| Compound | Symmetry | Theory | Result |
|---|---|---|---|
| TiMnRh4Zn2 | P4/mmm, #123 | r2SCAN | n(Ti 3d) per atom summed over filled states 2.8; DOS-weighted average of E − E_F over occupied Ti 3d states -2.62 eV; n(Mn 3d) per atom summed over filled states 5.5; DOS-weighted average of E − E_F over occupied Mn 3d states -2.78 eV; n(Rh 4d) per atom summed over filled states 8.5; DOS-weighted average of E − E_F over occupied Rh 4d states -2.57 eV |
| C10H8Cl2N2S2Sn | C2/c, #15 | r²SCAN+rVV10 | n(N 2p) per atom summed over filled states 3.6; occupied N 2p band center relative to the valence band maximum -5.22 eV; n(H 1s) per atom summed over filled states 0.7; occupied H 1s band center relative to the valence band maximum -6.21 eV; n(Sn 5s) per atom summed over filled states 1.1; occupied Sn 5s band center relative to the valence band maximum -7.90 eV |
| Hf3Zr2Sn2 | C2/m | r2SCAN | n(Sn 5p) per atom summed over filled states 3.0; DOS-weighted average of E − E_F over occupied Sn 5p states -3.04 eV |
| NaMg3(HPO4)2(PO4) | C2/c, #15 | r2SCAN | n(H 1s) per atom summed over filled states 0.4; occupied H 1s band center relative to the valence band maximum -7.50 eV; n(P 3p) per atom summed over filled states 1.1; occupied P 3p band center relative to the valence band maximum -4.98 eV; n(O 2p) per atom summed over filled states 5.2; occupied O 2p band center relative to the valence band maximum -2.71 eV |